Calculated properties

## LiYI$_4$ in P2/m, monoclinic
PET-OMat-S+D3(BJ) (machine-learned potential) results
conventional cell volume: 215.3 Å³
number of formula units Z: 1

## MgAg$_2$SnTe$_4$ in I$\bar{4}$, tetragonal
HISS+SOC results
unit cell volume: 535.4 Å³
number of formula units Z: 2

## PbGeSi2O8 in C2
PBEsol results
unit cell volume: 364.0 Å³
number of atoms in the cell: 24
volume per atom: 15.17 Å³

## KCuC$_2$ in P4/mmm, tetragonal
SG4 results
volume of the conventional unit cell: 89.15 Å³
number of atoms in the cell: 4